With r2SCAN+rVV10, we obtain for Ca2Sr2As2O (I4/mmm, no. 139) an elastic constant C11 of 129 GPa, an elastic constant C12 of 30.2 GPa, an elastic constant C13 of 25.5 GPa, an elastic constant C33 of 113 GPa, an elastic constant C44 of 36.9 GPa and an elastic constant C66 of 52.2 GPa.
Calculations on RhLaAsN (P4/nmm, no. 129) with r²SCAN yield an elastic constant C11 of 197 GPa, an elastic constant C12 of 99.7 GPa, an elastic constant C13 of 113 GPa, an elastic constant C33 of 286 GPa, an elastic constant C44 of 79.2 GPa and an elastic constant C66 of 80.0 GPa.
Calculations on tetrabromophosphonium tribromide (Pnma, no. 62) with r2SCAN+rVV10 yield an elastic constant C44 of 4.8 GPa, an elastic constant C55 of 4.9 GPa and an elastic constant C66 of 3.6 GPa.
Calculations on VBa2S3F2 (Pnma, no. 62) with r²SCAN yield an elastic constant C11 of 74.2 GPa, an elastic constant C12 of 39.0 GPa, an elastic constant C13 of 23.1 GPa, an elastic constant C22 of 81.9 GPa, an elastic constant C23 of 39.7 GPa and an elastic constant C33 of 57.8 GPa.
Calculations on VNiSbO6 (P-31c, no. 163) with r2SCAN+U yield an elastic constant C11 of 321 GPa, an elastic constant C12 of 155 GPa, an elastic constant C13 of 81.5 GPa, an elastic constant C33 of 189 GPa, an elastic constant C44 of 59.7 GPa and an elastic constant C15 of -2.9 GPa.
With r2SCAN+rVV10, we obtain for UTlH2Br8 (P-1, no. 2) an elastic constant C11 of 15.5 GPa, an elastic constant C12 of 6.8 GPa, an elastic constant C13 of 5.2 GPa, an elastic constant C22 of 17.2 GPa, an elastic constant C23 of 10.0 GPa and an elastic constant C33 of 17.5 GPa.
With r²SCAN, we obtain for Al2FeSe3S (P1, no. 1) an elastic constant C24 of 2.5 GPa, an elastic constant C25 of 0.0 GPa, an elastic constant C26 of 1.8 GPa, an elastic constant C34 of 2.4 GPa, an elastic constant C35 of -2.7 GPa and an elastic constant C36 of 1.3 GPa.
With r2SCAN+rVV10, we obtain for In2SnSe3 (P21/m) an elastic constant C11 of 35.9 GPa, an elastic constant C12 of 16.5 GPa, an elastic constant C13 of 16.3 GPa, an elastic constant C22 of 55.7 GPa, an elastic constant C23 of 20.4 GPa and an elastic constant C33 of 46.2 GPa.